Within r2SCAN meta-GGA, vanadium arsenide (VAs) (space group Cmcm) is found to have a highest magnetic moment on any atom of 1.56 Bohr magnetons, a magnetization of 0.00 T and a magnitude of the spin polarization at the Fermi level of 0.0 %.